First-principles data

r2SCAN meta-GGA run on ZnPdF5 (zinc palladium fluoride) [C2/c, #15] finished: pressure derivative of the band gap = 34.3 meV/GPa, calculated slope of Eg versus the natural logarithm of volume = -0.72 eV, calculated dE_g^dir/d ln V = -0.31 eV, slope of ln(magnetic moment) vs. ln(volume) = 0.30, bulk modulus of elasticity = 21.0 GPa
r2SCAN meta-GGA run on Zr3Al2 intermetallic [P4/mbm, #127] finished: elastic shear modulus = 73.0 GPa, Young's modulus = 180 GPa, Poisson's ratio = 0.23, crystal density = 5.30 g/cc, bulk modulus of elasticity = 111 GPa, universal anisotropy index A^U = 0.58; vs measured: Zr3Al2 (P42/mnm): density = 5.34 g/cm³ (X-ray density)
DFT (PBEsol) run on Ca4PAsO [I4mm, #107] (remark: without LO-TO splitting) finished: highest optical phonon frequency at Γ = 446 cm⁻¹
HSE06 hybrid DFT run on Fr4RhO5 (francium rhodium oxide) [I4, #79] finished: calculated E_gap = 2.09 eV
rSCAN run on TlCu7O4 (thallium copper oxide) [C2/m, #12] finished: electron effective mass = 0.23 m_e
MACE-MPA-0 (machine-learned potential) run on V8CrMo3 [C2/m] finished: average volume per atom = 13.9 A^3/atom
r2SCAN meta-GGA run on CaCd3F8 (calcium cadmium fluoride) [Pm-3m, #221] finished: average volume per atom = 13.1 A^3/atom
r2SCAN+rVV10 run on InGa4I5 (indium gallium iodide) [Immm, #71] finished: E_hull = 116 meV atom⁻¹, crystal binding energy relative to isolated atoms = 2.51 eV atom⁻¹, crystal density = 4.80 g/cc, spin-orbit-corrected formation energy per atom = -0.292 eV atom⁻¹
r2SCAN + spin-orbit coupling run on LiAgCeCl6 [P-31c] finished: band gap Eg including spin-orbit coupling (r2SCAN) = 0.82 eV
r2SCAN meta-GGA run on MgFeRh2 intermetallic [P4/mmm, #123] finished: imaginary dielectric function ε2 (interband only) at 3 eV = 15, imaginary dielectric function ε2 (interband only) at 5 eV = 5.5
r2SCAN meta-GGA run on NaSr3BiO6 (sodium strontium bismuth oxide) [R-3c, #167] finished: first-neighbor distance r(Bi–O) = 2.11 angstrom, first-neighbor distance r(Na–O) = 2.44 angstrom, first-neighbor distance r(Sr–O) = 2.49 angstrom
r2SCAN meta-GGA run on RbNa6BiO6 (rubidium sodium bismuth oxide) [R-3m, #166] finished: Vzz(Rb) = -10.7 ×10²¹ V/m², asymmetry parameter η of the Rb EFG tensor = 0.00, absolute value of eQV_zz/h at the rubidium nucleus = 34.5 MHz, Rb NQR frequency ν_NQR (highest line) = 17.2 MHz, Vzz(Na) = -1.85 ×10²¹ V/m², asymmetry parameter η of the Na EFG tensor = 0.91